Calculated properties

| Crystal | Symmetry | Theory | Result |
|---|---|---|---|
| GaBr<sub>3</sub> | P2<sub>1</sub>/c | r²SCAN+rVV10 shifted to the HSE06 gap | RI (long-wavelength limit) 1.88; ε<sub>∞</sub> 3.55; refractive index at 589 nm 1.93; long-wavelength refractive-index anisotropy 0.019; double refraction for 589 nm light 0.021; V-number 26 |
| In2Ga9Sn | P4/mmm | r2SCAN | In 5s PDOS at E<sub>F</sub> (states/eV/In atom) 0.13; In 5p PDOS at E<sub>F</sub> (states/eV/In atom) 0.22; Ga 4s PDOS at E<sub>F</sub> (states/eV/Ga atom) 0.13; Ga 4p PDOS at E<sub>F</sub> (states/eV/Ga atom) 0.26; Sn 5s PDOS at E<sub>F</sub> (states/eV/Sn atom) 0.097; Sn 5p PDOS at E<sub>F</sub> (states/eV/Sn atom) 0.33 |
| IrAuS<sub>4</sub> | P2/m | PBEsol | cell volume per atom 18.2 Å^3/atom |
| Ga<sub>4</sub>AsP<sub>3</sub> | P-43m | r2SCAN | EFG asymmetry parameter η at the P site 0.00 |